Calculated properties

HSE06 + SOC run on Cu₄TiTe₄ in I4̄2m, electrons in the conduction band finished: Seebeck coefficient (1e+18 cm⁻³ doping, 900 K) = -730 μV K⁻¹, Seebeck coefficient (1e+19 cm⁻³ doping, 900 K) = -534 μV K⁻¹, Seebeck coefficient (1e+20 cm⁻³ doping, 900 K) = -338 μV K⁻¹, Seebeck coefficient (1e+21 cm⁻³ doping, 900 K) = -162 μV K⁻¹
HSE06 + SOC run on Mg₂SeS in P4̄m2, holes finished: Seebeck coefficient (1e+18 cm⁻³ doping, 900 K) = 814 μV K⁻¹, Seebeck coefficient (1e+19 cm⁻³ doping, 900 K) = 615 μV K⁻¹, Seebeck coefficient (1e+20 cm⁻³ doping, 900 K) = 418 μV K⁻¹, Seebeck coefficient (1e+21 cm⁻³ doping, 900 K) = 226 μV K⁻¹
r2SCAN + SOC run on KNaGeO3 in Pna21, holes (remark: The holes are so heavy that they may hop rather than move in bands, which the calculation assumes) finished: Seebeck coefficient (1e+18 cm⁻³ doping, 900 K) = 839 μV K⁻¹, Seebeck coefficient (1e+19 cm⁻³ doping, 900 K) = 641 μV K⁻¹, Seebeck coefficient (1e+20 cm⁻³ doping, 900 K) = 442 μV K⁻¹, Seebeck coefficient (1e+21 cm⁻³ doping, 900 K) = 242 μV K⁻¹
HSE06 + SOC run on Li₄Sr₃Si₂N₆ in C2/m, electrons in the conduction band finished: Seebeck coefficient (1e+18 cm⁻³ doping, 900 K) = -642 μV K⁻¹, Seebeck coefficient (1e+19 cm⁻³ doping, 900 K) = -444 μV K⁻¹, Seebeck coefficient (1e+20 cm⁻³ doping, 900 K) = -250 μV K⁻¹, Seebeck coefficient (1e+21 cm⁻³ doping, 900 K) = -87 μV K⁻¹
HSE06 + SOC run on Ruddlesden–Popper La₂Ag₂Ti₃O₁₀, holes finished: Seebeck coefficient (1e+18 cm⁻³ doping, 900 K) = 892 μV K⁻¹, Seebeck coefficient (1e+19 cm⁻³ doping, 900 K) = 693 μV K⁻¹, Seebeck coefficient (1e+20 cm⁻³ doping, 900 K) = 495 μV K⁻¹, Seebeck coefficient (1e+21 cm⁻³ doping, 900 K) = 294 μV K⁻¹
r2SCAN + SOC run on bulk Janus 3R-MoSeS, holes (remark: The undoped crystal's own electrons and holes change the coefficient by 10 μV/K or more up to 10¹⁸ per cm³ at 900 K, and the second set's often at heavier doping and lower temperature too. Those values hang on the gap, and on giving electrons and holes the same relaxation time. r2SCAN usually makes a gap too narrow. HSE06 gives these bands a gap of 1.33 eV) finished: Seebeck coefficient (1e+18 cm⁻³ doping, 900 K) = 324 μV K⁻¹, Seebeck coefficient (1e+19 cm⁻³ doping, 900 K) = 411 μV K⁻¹, Seebeck coefficient (1e+20 cm⁻³ doping, 900 K) = 226 μV K⁻¹, Seebeck coefficient (1e+21 cm⁻³ doping, 900 K) = 84 μV K⁻¹
HSE06 + SOC run on CdSO₄ in Cmcm, holes finished: Seebeck coefficient (1e+18 cm⁻³ doping, 900 K) = 785 μV K⁻¹, Seebeck coefficient (1e+19 cm⁻³ doping, 900 K) = 587 μV K⁻¹, Seebeck coefficient (1e+20 cm⁻³ doping, 900 K) = 391 μV K⁻¹, Seebeck coefficient (1e+21 cm⁻³ doping, 900 K) = 204 μV K⁻¹
HSE06 + SOC run on vacancy-ordered double perovskite Cs₂TeBr₆, holes finished: Seebeck coefficient (1e+18 cm⁻³ doping, 900 K) = 752 μV K⁻¹, Seebeck coefficient (1e+19 cm⁻³ doping, 900 K) = 554 μV K⁻¹, Seebeck coefficient (1e+20 cm⁻³ doping, 900 K) = 355 μV K⁻¹, Seebeck coefficient (1e+21 cm⁻³ doping, 900 K) = 149 μV K⁻¹